DFT results

With r²SCAN, we obtain for amorphous Zr$_{0.7}$Ta$_{0.14}$Si$_{0.16}$ alloy (remark: a learned potential made the glass; this method failed its lab check) a total thermal conductivity (T = 100 K) of 1.84 W/mK, a total thermal conductivity (T = 150 K) of 2.61 W/mK, a total thermal conductivity (T = 200 K) of 3.35 W/mK, a total thermal conductivity (T = 250 K) of 4.09 W/mK, a total thermal conductivity (T = 400 K) of 6.30 W/mK and a total thermal conductivity (T = 500 K) of 7.80 W/mK.